Simulation summary

compound & space group & method & cell volume (Z = 4) [Å³] \\
\hline
HfTiSi & I4/mmm, #139 & r²SCAN & 204.8 \\